Calculated properties

r2SCAN+rVV10 run on MnNbS4 (space group C2/m) finished: stiffness matrix element C44 = 32.6 GPa, stiffness matrix element C55 = 25.4 GPa, stiffness matrix element C66 = 22.4 GPa, stiffness matrix element C15 = -5.0 GPa, stiffness matrix element C25 = -3.7 GPa, stiffness matrix element C35 = -25.8 GPa
r2SCAN run on Cu2GeS3 (space group Imm2) (remark: without LO-TO splitting) finished: highest Γ-point phonon frequency = 397 cm⁻¹
LDA+U run on V2PbSrO8 (space group P-3) (remark: doubtful) finished: electron effective mass = 4.96 m0
r2SCAN run on AlGa4Mg2 (space group I4/mmm) finished: average Bader volume per Mg atom = 6.4 Å³, average Bader volume per Ga atom = 24.5 Å³, average Bader volume per Al atom = 20.0 Å³
r2SCAN+U run on SnFeCo2O6 (space group R3) finished: maximum phonon frequency = 678 cm⁻¹, zone-center wavenumber νLO of the highest longitudinal mode = 671 cm⁻¹, average phonon frequency ⟨ω⟩ = 378 cm⁻¹, Debye temperature from the mean lattice vibrational frequency = 725 K, largest phonon band gap = 15 cm⁻¹, ZPVE = 70.3 meV atom⁻¹
r2SCAN with HSE06 band edges run on CuBaSF (space group P4/nmm), H_i, in the growth limit that most favours this defect (remark: further charges may be stable) finished: formation energy at the VBM for charge state +1 = 0.87 eV, formation energy at the VBM for charge state 0 = 2.39 eV, formation energy at the VBM for charge state -1 = 3.74 eV
r2SCAN run on PdCa2Ge3 (space group P6/mmm), Vac_Ge⁰, at the Ge-rich extreme finished: formation energy = 1.91 eV
AMSET without the carriers' screening of phonons (r2SCAN's bands fitted to HSE06's, with spin-orbit coupling) run on ZnCu2SiSe2S2 (space group C2) finished: ratio of POP to total scattering rate for holes in the pristine crystal at T = 600 K = 97 %, AMSET peak σS² along the most favorable axis divided by σS² along the least favorable axis at equal p-type doping and 600 K = 1.5, p-type PF_max (AMSET, best axis, 600 K) = 23.8 μW/(cm K²), σ (p = 10¹⁹ cm⁻³, 600 K, AMSET) = 19 S/cm, μh (p = 10¹⁹ cm⁻³, 600 K, AMSET) = 12 cm²/(V s)
SevenNet-0 (machine-learned potential) run on In5C3N (space group P6_3mc) finished: ΔEf = 0.74 eV per atom
r2SCAN run on Ti2NpNa2S6 (space group C2/m) finished: cohesive energy Ec = 4.72 eV per atom, crystallographic density Dx = 3.98 g/cc, formation energy E_f calculated with spin–orbit coupling (SOC) = -1.663 eV per atom
r2SCAN+rVV10 run on Fm-3m Ni(100) on P42/mnm MnF2(100) finished: closest atomic contact across the interface = 1.96 angstrom, potential step due to the interface dipole = -0.688 eV
TASK run on TiMg2Ba2P4 (space group P4_2/mcm) finished: calculated band gap Eg = 0.83 eV
r2SCAN run on ordered Ti2CTe0.5Se0.5 (space group P-6m2) finished: elastic stiffness coefficient c44 = 121.2 GPa, Poisson's ratio from the Hill-averaged bulk and shear moduli = 0.214, polycrystalline longitudinal elastic wave velocity vl = 7.078 km s⁻¹, aggregate shear-wave velocity VS = 4.270 km s⁻¹, Debye temperature from elastic constants = 579.7 K
r2SCAN run on La6AgAl5 (space group Cmmm) finished: real part of the dielectric constant at a wavelength of 633 nm = -1.9, ε″(633 nm) = 23
HSE06 run on orthorhombic SiS2 (space group Ibam), interstitial H finished: (+1/-1) CTL above the VBM = 2.25 eV, (+1/-1) CTL below the CBM = 1.59 eV
r2SCAN run on BaTeO3 (space group P2_1) finished: m*_DOS (electrons) = 5.3 m0, 300 K effective density of conduction-band states NC = 3.1e+20 cm⁻³, E_CB2 − E_CB1 = 0.00 eV, hole effective mass = 11 m0, hole DOS effective mass = 7.7 m0, effective valence band density of states (300 K) = 5.3e+20 cm⁻³